Computed values

Formula & Symmetry & Theory & Remark & Result \\
\hline
MgAg$_{2}$SiS$_{4}$ & I$\bar{4}$2m, #121 & GGA-PBEsol & without LO-TO splitting & top optical phonon 496 cm-1 \\
La$_{2}$Ga$_{3}$Si$_{2}$ & C2/m, #12 & r²SCAN & - & width of hyperbolic range 0.00 eV; mean interband ε2 from 800 to 2500 nm 46 \\